r2SCAN+rVV10 predicts that triclinic Sc(NH3)Cl3 (P-1, triclinic) has an isochoric heat capacity (50 K) of 39.2 J/(mol K), an isochoric heat capacity (100 K) of 79.2 J/(mol K), an isochoric heat capacity (200 K) of 116.0 J/(mol K), an isochoric heat capacity (298 K) of 132.0 J/(mol K), an isochoric heat capacity (600 K) of 153.6 J/(mol K) and an isochoric heat capacity (1000 K) of 168.8 J/(mol K). r2SCAN+U+rVV10 gives hexagonal cesium molybdenum bromide (Cs3Mo2Br9) (P63/mmc, hexagonal) an isochoric heat capacity (50 K) of 196 J/(mol K), an isochoric heat capacity (100 K) of 283 J/(mol K), an isochoric heat capacity (200 K) of 329 J/(mol K), an isochoric heat capacity (298 K) of 339 J/(mol K), an isochoric heat capacity (600 K) of 347 J/(mol K) and an isochoric heat capacity (1000 K) of 349 J/(mol K).